SiGeO4 (C2221) was studied in LDA, where its cell volume V equals 324.6 Å³ and its number of formula units Z equals 4.
Within r²SCAN, Cu₇Ge₂ (P6̄2m, hexagonal) is found to have a unit cell volume (Z = 1) of 112.7 Å³.